Calculated properties

formula & symmetry & theory & remark & result \\
\hline
trigonal Cd$_{3}$SeTe$_{2}$ & P$\bar{3}$m1 & HSE06 & - & volume of the conventional unit cell 157.9 Å³; number of formula units Z 1 \\
3R-WS2 & R3m & LDA & - & unit cell volume (hexagonal axes, Z = 3) 152.0 Å³ \\
monoclinic CuIn$_{2}$ & C2/m & PBE & - & cell volume 129.7 Å³; number of formula units Z 2 \\
orthorhombic ZnGaAsS & Pmm2 & HSE06+D3 & - & unit cell volume (4 atoms) 83.24 Å³ \\
rhombohedral Bi$_{3}$HfIr$_{4}$O$_{14}$ & R$\bar{3}$m & r2SCAN & - & unit cell volume (hexagonal axes) 800.6 Å³; number of formula units Z 3 \\
tetragonal MoFePt$_{2}$ & P4/mmm & EAM (force field) & - & cell volume (4 atoms) 57.09 Å³; volume per atom 14.27 Å³ \\
monoclinic La$_{2}$FeSi$_{2}$ & C2/m & r2SCAN & - & unit-cell volume (Z = 4) 458.8 Å³ \\
monoclinic Bi$_{5}$SbSe$_{2}$Te$_{7}$ & Cm & r²SCAN+D3(BJ) & - & unit-cell volume 999.5 Å³; number of atoms in the cell 30 \\
ZrSn3Se6Te2 & P3m1 & rev-vdW-DF2 & - & cell volume V (Z = 1) 330.1 Å³ \\
triclinic BePdCl$_{6}$ & P1 & r2SCAN & - & volume of the unit cell 400.2 Å³; number of atoms in the cell 16; volume per atom 25.01 Å³ \\
B$_{2}$O$_{3}$-I & - & r2SCAN & - & unit cell volume (Z = 3) 136.8 Å³ \\
YFeGe2 & Cmcm & MACE-MPA-0 (machine-learned potential) & - & conventional cell volume (16 atoms) 296.1 Å³ \\
PtAu2In & P4/mmm & mBEEF & - & cell volume 67.83 Å³; number of atoms in the cell 4 \\
tetragonal Rh$_{2}$In$_{2}$Sn & P4/mbm & r2SCAN & - & cell volume V (10 atoms) 186.7 Å³ \\
cubic Na$_{3}$SbTe$_{4}$ & I$\bar{4}$3m & r²SCAN+rVV10 & - & unit cell volume 508.5 Å³; number of formula units Z 2 \\
NiAs-type VS & P63/mmc & mBEEF & - & unit cell volume 52.54 Å³; number of atoms in the cell 4; volume per atom 13.13 Å³ \\
tetragonal ordered Mg$_{0.5}$Cd$_{2.5}$Zn$_{2}$Sn & I4/mmm & PBEsol & - & cell volume 473.6 Å³; number of atoms in the cell 24; volume per atom 19.73 Å³ \\
Ta2Ni & Fmmm & HSEsol & - & cell volume V 180.1 Å³; number of atoms in the cell 12 \\
SrZrAu2Zn2 & P-3m1 & HSE06 & - & unit cell volume 131.4 Å³; number of atoms in the cell 6; volume per atom 21.89 Å³ \\
cubic BaPt$_{3}$Ge$_{3}$ & Pm$\bar{3}$n & r2SCAN & - & unit cell volume (14 atoms) 325.2 Å³ \\
monoclinic CuAgBr$_{2}$Cl$_{2}$ & C2 & rVV10 & not the ground state & volume of the unit cell 603.0 Å³; number of formula units Z 4 \\
orthorhombic GaAlBiAs & I2$_{1}$2$_{1}$2$_{1}$ & PBEsol & - & unit cell volume (Z = 4) 432.0 Å³ \\
trigonal TiSnS$_{3}$Te & P3m1 & r²SCAN+D3(BJ) & - & unit-cell volume (6 atoms) 138.8 Å³; volume per atom 23.14 Å³ \\
orthorhombic BaCuF$_{4}$ & Cmc2$_{1}$ & PET-OMat-S (machine-learned potential) & - & volume of the conventional unit cell 364.3 Å³; number of formula units Z 4 \\